{"formula": "Li2CdSnTe4", "sg": "I-42m", "xc": "hybrid DFT (HSE06)", "calculated band gap [eV]": 1.62}